Within r2SCAN meta-GGA, YAu8Ga2 (C2/m) is found to have an energy above hull of 39 meV/atom, a cohesive energy of 3.71 eV/atom, a states at Fermi level of 0.27 per eV per atom, an unenhanced Sommerfeld coefficient of 7.0 mJ/(mol K²), a density of 14.7 g/cm³ and a formation energy with spin-orbit coupling of -0.337 eV/atom.
BaGa₄ (I4/mmm, tetragonal) was studied in ab initio molecular dynamics (r2SCAN, at a learned potential's melting point), where its heat of fusion by ab initio dynamics equals 114.5 kJ/mol, its change of volume on melting equals 14.4 %, its volume of the crystal at the calculated melting point, by ab initio dynamics equals 24.60 Å³ per atom, its density of the melt at the calculated melting point, by ab initio dynamics equals 4.91 g/cm³, its mean diffusion coefficient of the melt's atoms at the calculated melting point, by ab initio dynamics equals 3.5 10⁻⁵ cm²/s and its density of states at the Fermi level of the melt at the calculated melting point, by ab initio dynamics equals 0.48 per eV and atom.
CrNi₇ (P4/mmm, tetragonal) was studied in r2SCAN meta-GGA, where its energy above hull equals 38 meV/atom, its cohesive energy equals 4.47 eV/atom, its states at Fermi level equals 1.34 per eV per atom, its unenhanced Sommerfeld coefficient equals 25.28 mJ/(mol K²) and its density equals 8.93 g/cm³.
Na₄BaCl₆ (Cmcm, orthorhombic) was studied in r2SCAN+rVV10, where its isochoric heat capacity (50 K) equals 91 J/(mol K), its isochoric heat capacity (100 K) equals 191 J/(mol K), its isochoric heat capacity (200 K) equals 249 J/(mol K), its isochoric heat capacity (298 K) equals 263 J/(mol K), its isochoric heat capacity (600 K) equals 272 J/(mol K) and its isochoric heat capacity (1000 K) equals 273 J/(mol K).
FeB-type HfB (Pnma) was studied in PET-OMAD-S (machine-learned potential), where its lowest optical phonon at the zone centre (negative if imaginary) equals 123.9 cm⁻¹, its mean linear thermal expansion coefficient at 300 K equals 6.503 10⁻⁶/K, its mean Grüneisen parameter at 300 K equals 1.318, its heat capacity at constant pressure at 300 K equals 39.94 J/(mol K) and its entropy at 298.15 K equals 45.30 J/(mol K).
Ag₄Cl₃F₂ (C2/c, monoclinic) was studied in r2SCAN meta-GGA, where its energy above hull equals 36 meV/atom, its cohesive energy equals 2.74 eV/atom, its states at Fermi level equals 0.25 per eV per atom, its unenhanced Sommerfeld coefficient equals 5.31 mJ/(mol K²) and its density equals 5.15 g/cm³.
Within r2SCAN meta-GGA, Zr₄InSbN₂ (P6̄m2, hexagonal) is found to have an energy above hull of 101 meV/atom, a cohesive energy of 5.87 eV/atom, a states at Fermi level of 0.52 per eV per atom, an unenhanced Sommerfeld coefficient of 9.76 mJ/(mol K²), a density of 7.46 g/cm³ and a formation energy with spin-orbit coupling of -1.212 eV/atom.
Measurements on ZrN (Fm-3m) find a standard entropy of 9.23 cal/(mol K) (298 K). Within PET-OMAD-S (machine-learned potential), zirconium mononitride (ZrN) (P6₃/mmc, hexagonal) is found to have an entropy at 298.15 K of 35.82 J/(mol K).
Within r2SCAN meta-GGA, VRuIr (Cmcm, orthorhombic) is found to have an energy above hull of 96 meV/atom, a cohesive energy of 6.35 eV/atom, a states at Fermi level of 0.99 per eV per atom, an unenhanced Sommerfeld coefficient of 6.99 mJ/(mol K²), a density of 14.01 g/cm³ and a formation energy with spin-orbit coupling of -0.327 eV/atom.
Rb₄CaBr₆ (R3̄c, rhombohedral) was studied in r2SCAN+rVV10, where its vibrational entropy (50 K) equals 121 J/(mol K), its vibrational entropy (100 K) equals 265 J/(mol K), its vibrational entropy (200 K) equals 440 J/(mol K), its vibrational entropy (298 K) equals 547 J/(mol K), its vibrational entropy (600 K) equals 736 J/(mol K) and its vibrational entropy (1000 K) equals 876 J/(mol K).
Fe₆C₃N₂ (R3̄m, rhombohedral) was studied in PBEsol+DMFT, where its electronic heat capacity coefficient γ equals 44.18 mJ/(mol K²).
BaAg₈Zn₄ (I4/mmm, tetragonal) was studied in r2SCAN meta-GGA, where its energy above hull equals 27 meV/atom, its cohesive energy equals 2.48 eV/atom, its states at Fermi level equals 0.38 per eV per atom, its unenhanced Sommerfeld coefficient equals 11.6 mJ/(mol K²) and its density equals 8.75 g/cm³.
Within PBEsol+DMFT, FePtSi (P63/mmc) (on the lattice of FeNiSi) is found to have an electronic heat capacity coefficient γ of 11.463 mJ/(mol K²).
MnB2O4 (C2/c) was studied in r2SCAN+U, where its vibrational entropy (50 K) equals 3.5 J/(mol K), its vibrational entropy (100 K) equals 15.4 J/(mol K), its vibrational entropy (200 K) equals 47.6 J/(mol K), its vibrational entropy (298 K) equals 80.5 J/(mol K), its vibrational entropy (600 K) equals 165.2 J/(mol K) and its vibrational entropy (1000 K) equals 244.3 J/(mol K).
The (112̄0) facet of NbCuSe₂ (P6₃mc, hexagonal) (3.5 Å film) was studied in PBEsol+DMFT, where its electronic heat capacity coefficient γ equals 25.120 mJ/(mol K²).
Ag₃ZrTe₄ (P4̄3m, cubic) was studied in r2SCAN+rVV10, where its energy above hull equals 95 meV/atom, its cohesive energy equals 3.54 eV/atom, its states at Fermi level equals 1.00 per eV per atom, its unenhanced Sommerfeld coefficient equals 18.88 mJ/(mol K²), its density equals 6.07 g/cm³ and its formation energy with spin-orbit coupling equals -0.358 eV/atom.
Sb₄Se₃S₃ (Pmc2₁, orthorhombic) was studied in r2SCAN+rVV10, where its vibrational entropy (50 K) equals 65 J/(mol K), its vibrational entropy (100 K) equals 162 J/(mol K), its vibrational entropy (200 K) equals 303 J/(mol K), its vibrational entropy (298 K) equals 396 J/(mol K), its vibrational entropy (600 K) equals 566 J/(mol K) and its vibrational entropy (1000 K) equals 692 J/(mol K).
Within PBEsol+DMFT, Ta₆Fe₇ (R3̄m, rhombohedral) is found to have an electronic heat capacity coefficient γ of 100.01 mJ/(mol K²).
Within PBEsol+DMFT, CoAl₃ (Cmcm, orthorhombic) is found to have an electronic heat capacity coefficient γ of 5.268 mJ/(mol K²).
When Ru (P63/mmc) is measured, the Sommerfeld coefficient is 2.95 mJ/(mol K²). ruthenium metal (Ru) (R3̄m, rhombohedral) was studied in PBEsol+DMFT, where its electronic heat capacity coefficient γ equals 2.420 mJ/(mol K²).
Ag6IF12 (R-3) was studied in r2SCAN meta-GGA, where its energy above hull equals 67 meV/atom, its cohesive energy equals 2.82 eV/atom, its states at Fermi level equals 0.37 per eV per atom, its unenhanced Sommerfeld coefficient equals 16.7 mJ/(mol K²), its density equals 5.47 g/cm³ and its formation energy with spin-orbit coupling equals -1.283 eV/atom.
Within r2SCAN+rVV10, glassy Ge₀.₂₃Te₀.₀₉Se₀.₆₈ (remark: a learned potential made the glass) is found to have a vibrational entropy at 300 K of 5.03 k_B per atom and a zero-point energy of 26.9 meV/atom.
Within r2SCAN meta-GGA, ZrTa2Ga (Cmcm) is found to have an energy above hull of 45 meV/atom, a cohesive energy of 6.43 eV/atom, a states at Fermi level of 0.85 per eV per atom, an unenhanced Sommerfeld coefficient of 7.96 mJ/(mol K²), a density of 11.57 g/cm³ and a formation energy with spin-orbit coupling of -0.322 eV/atom.
HfZrCu (P4/mmm, tetragonal) was studied in r2SCAN meta-GGA, where its energy above hull equals 0.0 meV/atom, its cohesive energy equals 5.46 eV/atom, its states at Fermi level equals 0.47 per eV per atom, its unenhanced Sommerfeld coefficient equals 3.36 mJ/(mol K²), its density equals 9.75 g/cm³ and its formation energy with spin-orbit coupling equals -0.144 eV/atom.
Within r2SCAN meta-GGA, melt-quenched amorphous Ni₀.₆₄B₀.₃₆ (remark: a learned potential made the glass) is found to have a vibrational entropy at 300 K of 2.67 k_B per atom and a zero-point energy of 57.6 meV/atom.
Within PBEsol+DMFT, Co6CuAg (Pmm2) (at 5 GPa) is found to have an electronic heat capacity coefficient γ of 252.88 mJ/(mol K²).
HfTiAu₈Zn₆ (Cmmm, orthorhombic) was studied in PBEsol+DMFT, where its electronic heat capacity coefficient γ equals 18.06 mJ/(mol K²).
Sr₂AlGe₃ (Fmmm, orthorhombic) was studied in r2SCAN meta-GGA, where its energy above hull equals 92 meV/atom, its cohesive energy equals 3.63 eV/atom, its states at Fermi level equals 0.44 per eV per atom, its unenhanced Sommerfeld coefficient equals 6.18 mJ/(mol K²) and its density equals 4.55 g/cm³.
Ta₂Mo₂C₃ (C2/m, monoclinic) was studied in r2SCAN meta-GGA, where its vibrational entropy (50 K) equals 9.1 J/(mol K), its vibrational entropy (100 K) equals 40.6 J/(mol K), its vibrational entropy (200 K) equals 99.4 J/(mol K), its vibrational entropy (298 K) equals 146.3 J/(mol K), its vibrational entropy (600 K) equals 249.9 J/(mol K) and its vibrational entropy (1000 K) equals 333.9 J/(mol K).
ZrPdSi (P6₃mc, hexagonal) was studied in PBEsol+DMFT, where its electronic heat capacity coefficient γ equals 2.103 mJ/(mol K²).
Within r2SCAN meta-GGA, AgInSiS4 (I-4) is found to have a vibrational entropy (50 K) of 36.4 J/(mol K), a vibrational entropy (100 K) of 84.7 J/(mol K), a vibrational entropy (200 K) of 163.8 J/(mol K), a vibrational entropy (298 K) of 221.2 J/(mol K), a vibrational entropy (600 K) of 334.6 J/(mol K) and a vibrational entropy (1000 K) of 422.1 J/(mol K).
Within PBEsol+DMFT, LaPtNiZn (R3m, rhombohedral) is found to have an electronic heat capacity coefficient γ of 5.272 mJ/(mol K²).